DFT results

| Formula | Space group | Theory | 450 nm reflectance [%] | 550 nm reflectance [%] | 633 nm reflectance [%] | 650 nm reflectance [%] |
|---|---|---|---|---|---|---|
| Zr2GaBi3 | P-4m2 | DFT-r2SCAN | 54 | 53 | 49 | 48 |
| Sc5CoIn4 | No. 123 | DFT-r2SCAN | 51 | 49 | 45 | 45 |
| Hf3ZrPd12 | No. 123 | DFT-r2SCAN | 65 | 62 | 57 | 56 |
| Y2IrAl4Ge2 | No. 139 | DFT-r2SCAN | 45 | 43 | 42 | 44 |
| NaPb2RhO6 | No. 146 | DFT-r2SCAN | 20 | 26 | 26 | 25 |
| PrBe13 | No. 226 | DFT-r2SCAN | 42 | 45 | 46 | 46 |
| La3NiPt2Sn3 | No. 189 | DFT-r2SCAN | 48 | 48 | 53 | 53 |
| SrNiCu3 | Cmcm | DFT-r2SCAN | 50 | 58 | 60 | 60 |
| Zr3Zn4Al2 | No. 12 | DFT-r2SCAN | 41 | 47 | 50 | 50 |
| BaCaPdAl | No. 160 | r2SCAN+rVV10 | 55 | 64 | 69 | 70 |
| Sc2FeCuC | No. 123 | DFT-r2SCAN | 43 | 43 | 43 | 43 |
| Ti4CSb | No. 15 | DFT-r2SCAN | 45 | 48 | 49 | 50 |
| Hf6NbIn5 | No. 65 | DFT-r2SCAN | 51 | 52 | 52 | 52 |
| CaAuZn4 | No. 63 | DFT-r2SCAN | 74 | 82 | 82 | 82 |
| BaSrIr2 | No. 38 | DFT-r2SCAN | 40 | 40 | 39 | 38 |
| Co5PdS8 | F-43m | DFT-r2SCAN | 41 | 44 | 44 | 44 |
| Ba3Pt | No. 63 | r2SCAN+rVV10 | 31 | 51 | 55 | 55 |
| Mg3Ga4Al2 | C2/m | DFT-r2SCAN | 71 | 68 | 61 | 60 |
| Au7InAl2 | I4/mmm | DFT-r2SCAN | 74 | 75 | 81 | 82 |
| LaMg2Au4Zn | No. 166 | DFT-r2SCAN | 68 | 62 | 66 | 67 |
| SmMgPt | No. 189 | DFT-r2SCAN | 51 | 59 | 56 | 54 |
| La3Al3Sn2 | No. 63 | DFT-r2SCAN | 49 | 47 | 47 | 48 |
| Sr2Cu3ZnSn4 | P-4m2 | DFT-r2SCAN | 47 | 41 | 45 | 47 |
| InGa4Al | No. 12 | DFT-r2SCAN | 76 | 76 | 77 | 77 |